DFT results

We ran r2SCAN meta-GGA on Co₅CuTe₈ [No. 216] and found that its elastic shear modulus is 35.9 GPa, its elastic modulus (E) is 92.4 GPa, its Poisson ratio is 0.29, its calculated density is 7.47 g cm⁻³, its bulk modulus (K) is 73.0 GPa and its AU is 0.00.
When B₁₈Hg₂Mg₁₀O₃₉ [No. 8] is calculated with r2SCAN meta-GGA, the magnetization M is 0.00 μB/atom.
We ran r2SCAN and r2SCAN+rVV10 on Al₂BiP [No. 122] and found that its no is 3.258 and its nc is 3.261.
We ran r2SCAN+rVV10 on CaF2-type NiSi₂ (110)/zinc-blende BN (100), lattice match 2 and found that its minimum interfacial distance is 1.79 angstrom and its interface dipole potential step ΔV is 0.483 eV.
When AlBiO₃ [No. 8] is calculated with DFT-LDA, the atomic volume is 11.4 Å^3/atom.
We ran HSE06+SOC on tungsten digermanide [No. 139] and found that its number density of carriers of each sign without doping at 300 K is 7.8e+20 cm^-3, its number density of carriers of each sign without doping at 600 K is 8.3e+20 cm^-3 and its number density of carriers of each sign without doping at 900 K is 9.4e+20 cm^-3.
When Ba6Rh2Pt [P-31m] is calculated with r2SCAN meta-GGA, the elastic shear modulus is 9.6 GPa, the elastic modulus (E) is 25.5 GPa, the Poisson ratio is 0.32, the calculated density is 5.49 g cm⁻³, the bulk modulus (K) is 24.0 GPa and the AU is 0.03.
We ran r2SCAN+rVV10 on La₃ScSe₈Sr₃ [No. 166] and found that its nearest-neighbour Sc–Se distance is 2.80 angstrom, its nearest-neighbour La–Se distance is 3.02 angstrom and its nearest-neighbour Sr–Se distance is 3.05 angstrom.
We ran r2SCAN+rVV10 on CLa₆P₂Se₃ [No. 12] and found that its Drude plasma energy ħΩ_p is 3.29 eV, its root mean square (RMS) electron velocity on the Fermi surface is 5.68 ×10⁵ m/s, its ρλ is 26.9 ×10⁻¹⁶ Ω m², its ħω_p,min is 3.06 eV, its largest intraband plasma frequency is 3.43 eV and its resistivity × MFP along the best axis is 24.1 ×10⁻¹⁶ Ω m².
When a 2D slab of PtSSe₃Sn [No. 8] (2-layer-thick film) is calculated with r2SCAN+rVV10, the calculated lowest direct band-gap energy E_dir is 1.310 eV.
We ran HSE06+SOC on holes in Sr2Sb2O7 [Imma] and found that its largest ratio of power factor to scattering time at 300 K is 13 ×10¹⁰ W/(m K² s), its largest ratio of power factor to scattering time at 600 K is 22 ×10¹⁰ W/(m K² s) and its largest ratio of power factor to scattering time at 900 K is 25 ×10¹⁰ W/(m K² s).
When BiP₂Sc₄ [No. 63] is calculated with r2SCAN meta-GGA, the free-carrier plasma energy without interband screening is 2.29 eV, the lowest of the three principal unscreened plasma energies is 1.24 eV, the lowest plasmon energy is 16.21 eV, the fraction of incident sunlight absorbed by an opaque specimen is 58 %, the VLT (10 nm film) is 31 % and the width of the hyperbolic frequency range is 0.00 eV.